compound	space group	method	result
Ni2PdSb	Pmmn	r2SCAN meta-GGA	imaginary part of the interband dielectric function at 3 eV 12; imaginary part of the interband dielectric function at 5 eV 7.4
orthorhombic Sn₂ZnPt₂RhY₃	Amm2	r2SCAN meta-GGA	imaginary part of the interband dielectric function at 3 eV 16; imaginary part of the interband dielectric function at 5 eV 8.5
monoclinic Mo₃W₈Ta	C2/m	r2SCAN meta-GGA	imaginary part of the interband dielectric function at 3 eV 22; imaginary part of the interband dielectric function at 5 eV 23
orthorhombic SnNi₂Y₂	Immm	r2SCAN meta-GGA	imaginary part of the interband dielectric function at 3 eV 10; imaginary part of the interband dielectric function at 5 eV 7.8
orthorhombic Zn₂PtNi₅	Cmmm	r2SCAN meta-GGA	imaginary part of the interband dielectric function at 3 eV 9.9; imaginary part of the interband dielectric function at 5 eV 6.9
tetragonal Ga₁₆Rh₃Y₄	P4/mmm	r2SCAN meta-GGA	imaginary part of the interband dielectric function at 0.5 eV 36; imaginary part of the interband dielectric function at 0.75 eV 28; imaginary part of the interband dielectric function at 1 eV 32; imaginary part of the interband dielectric function at 1.25 eV 35; imaginary part of the interband dielectric function at 1.5 eV 35; imaginary part of the interband dielectric function at 2 eV 29
tetragonal Zr₂HfGe₂	P4/mbm	r2SCAN meta-GGA	imaginary part of the interband dielectric function at 3 eV 14; imaginary part of the interband dielectric function at 5 eV 12
tetragonal Pd₂Zr₃	P4/mbm	r2SCAN meta-GGA	imaginary part of the interband dielectric function at 0.5 eV 89; imaginary part of the interband dielectric function at 0.75 eV 59; imaginary part of the interband dielectric function at 1 eV 60; imaginary part of the interband dielectric function at 1.25 eV 40; imaginary part of the interband dielectric function at 1.5 eV 31; imaginary part of the interband dielectric function at 2 eV 21